[r²SCAN+SOC] Ag5Sc4Zr [P4/mmm]: unit cell volume (10 atoms) = 199.3 Å³, volume per atom = 19.93 Å³
[r²SCAN] C2CrTb [Pnma]: conventional cell volume = 193.8 Å³, number of atoms in the cell = 16, volume per atom = 12.11 Å³